Formula & Symmetry & System & Functional & Result \\
\hline
SrNi$_2$O$_4$ & P2$_1$/m & temperature: 300 K & r²SCAN+U & intragranular κ$_{lat}$ along the a axis (grain size 100 nm) 5.9 W/(m·K); b-axis lattice thermal conductivity of a single 100 nm grain 2.5 W/(m·K); lattice contribution to the thermal conductivity along c within one grain of size 100 nm 3.8 W/(m·K) \\
NiPt5 & Cmmm & - & r²SCAN + spin-orbit coupling & magnetic polarization J (spin only) 0.26 T \\
CdGeO3 & C2/c & - & DFT-r2SCAN & hole effective mass perpendicular to the ab plane 2.1 m_e; hole effective mass along b 3.2 m_e; hole mass along the a-axis 5.0 m_e \\
HgZn$_2$(SH)S$_2$Cl & P2$_1$/m & - & HSE06+D3 & calculated band gap 2.6 eV \\
Ag$_2$InBiCl$_6$ & R3 & - & DFT-PBEsol & V/N 27 Å^3/atom \\
LaRh$_4$Ir$_2$ & I4/mmm & - & DFT-r2SCAN & iridium 5d occupation number per atom 7.8; occupied Ir 5d band centre relative to E$_F$ -3.29 eV \\
LuTiN2 & R-3m & on the lattice of YTiN2 & AM05 & N(E) within ~0.2 eV of E$_F$ 0.353 states/eV per atom; Fermi-surface average of v$_F$ 5.460 10⁵ m/s \\
YbAg$_3$P$_2$S$_8$ & C2/c & - & DFT-r2SCAN & V/N 22 Å^3/atom \\